First-principles data

With r2SCAN meta-GGA, we obtain for ScMgNi intermetallic (No. 63) a shear modulus of 28.8 GPa, a Young's modulus of 75.2 GPa, a Poisson ratio of 0.30, a density of 3.81 g/cm³, a hydrostatic bulk modulus of 63.0 GPa and a universal anisotropy index of 2.6.

With r2SCAN meta-GGA, we obtain for strontium manganese arsenide (SrMn₂As₂) (No. 139) a shear modulus of 22.1 GPa, a Young's modulus of 58.0 GPa, a Poisson ratio of 0.31, a density of 5.28 g/cm³, a hydrostatic bulk modulus of 50.8 GPa and a universal anisotropy index of 2.2.

With r2SCAN meta-GGA, we obtain for MgTiPd₂Cu₂Al₂ (No. 115) a shear modulus of 53.0 GPa, a Young's modulus of 140 GPa, a Poisson ratio of 0.32, a density of 6.72 g/cm³, a hydrostatic bulk modulus of 134 GPa and a universal anisotropy index of 1.7.

With r2SCAN+U+rVV10, we obtain for Hg₃FeO₂F₆ (No. 166) a shear modulus of 22.8 GPa, a Young's modulus of 62.7 GPa, a Poisson ratio of 0.37, a density of 8.17 g/cm³, a hydrostatic bulk modulus of 80.0 GPa and a universal anisotropy index of 1.3.

With r2SCAN meta-GGA, we obtain for SrPdP6 (C2/m) a shear modulus of 25.6 GPa, a Young's modulus of 65.0 GPa, a Poisson ratio of 0.27, a density of 3.64 g/cm³, a hydrostatic bulk modulus of 34.8 GPa and a universal anisotropy index of 3.2.

With r2SCAN meta-GGA, we obtain for IrPtSi2 (Pmc21) a shear modulus of 106 GPa, a Young's modulus of 272 GPa, a Poisson ratio of 0.29, a density of 12.6 g/cm³, a hydrostatic bulk modulus of 212 GPa and a universal anisotropy index of 0.24.

Calculations on francium palladium hydride (Fr₃PdH₅) (No. 127) with r2SCAN meta-GGA yield a shear modulus of 4.5 GPa, a Young's modulus of 12.2 GPa, a Poisson ratio of 0.35, a density of 5.83 g/cm³, a hydrostatic bulk modulus of 13.1 GPa and a universal anisotropy index of 2.9.

With r2SCAN+U, we obtain for zinc iron vanadium oxide (ZnFe₂V₃O₁₁) (No. 2) a shear modulus of 39 GPa and a Young's modulus of 103 GPa.

Calculations on WCr3Ir4 (I4/mmm) with r2SCAN meta-GGA yield a shear modulus of 148 GPa, a Young's modulus of 369 GPa, a Poisson ratio of 0.24, a density of 16.4 g/cm³, a hydrostatic bulk modulus of 238 GPa and a universal anisotropy index of 0.64.

With r2SCAN+rVV10, we obtain for chalcopyrite LiGaTe₂ a shear modulus of 14.3 GPa, a Young's modulus of 37.3 GPa, a Poisson ratio of 0.30, a density of 4.67 g/cm³, a hydrostatic bulk modulus of 31.3 GPa and a universal anisotropy index of 0.99.

Calculations on Pd5Cu4Au (P4/mmm) with r2SCAN meta-GGA yield a shear modulus of 45.5 GPa, a Young's modulus of 125 GPa, a Poisson ratio of 0.38, a density of 11.8 g/cm³, a hydrostatic bulk modulus of 172 GPa and a universal anisotropy index of 5.3.

Calculations on Ca₄Pt₂Au intermetallic (No. 166) with r2SCAN meta-GGA yield a shear modulus of 24.5 GPa, a Young's modulus of 64.2 GPa, a Poisson ratio of 0.31, a density of 7.22 g/cm³, a hydrostatic bulk modulus of 55.9 GPa and a universal anisotropy index of 0.27.